DFT results

compound; symmetry; case; functional; surface energy [J/m2]
orthorhombic B7CMn2Y2; Pmc21, no. 26; (140) face; r²SCAN; 2.0
monoclinic Rh2Sc3Y2; C2/m, no. 12; (001) face, top layer half a layer of Sc, then Y; r²SCAN; 1.2
tetragonal Co2IrSc5; I4/mcm, no. 140; (101) face; r²SCAN; 1.5
cubic Laves phase Mg2Th; -; (211) face; r²SCAN; 1.1
triclinic C5H5CoN5O3; P-1, no. 2; (100) face, top layer half a layer of H, then half a layer of N, C, H, C, half a layer of C, H, C, N, O, C, half a layer of N, half a layer of H and N; r2SCAN+rVV10; 0.4
orthorhombic NiSiZr; Pnma, no. 62; (001) face, top layer Ni, then Si; r²SCAN; 2.4
cubic Al2Ni6Tm3; Im-3m, no. 229; (211) face, top layer half a layer of Al, then Tm; r²SCAN; 1.9
SnSe2; Pa-3; (302) surface; r2SCAN+rVV10; 0.2